First-principles data

| compound | symmetry | case | method | result |
|---|---|---|---|---|
| Rb3ReO4 | I-42m | on the lattice of Cs3ReO4 | r2SCAN+D3(BJ) | lowest Γ-point phonon frequency excluding acoustic modes (imaginary reported as negative) 46.13 cm⁻¹; ⟨ε_∞⟩ 2.840; zero-frequency electronic refractive index (directional average) 1.685; Δn (n_e − n_o) -0.040 |
| rhombohedral MgVI4 | R-3m | +3.6% strain along [11-20], no Poisson relaxation | r2SCAN+D3(BJ) | lowest Γ-point phonon frequency excluding acoustic modes (imaginary reported as negative) 15.98 cm⁻¹ |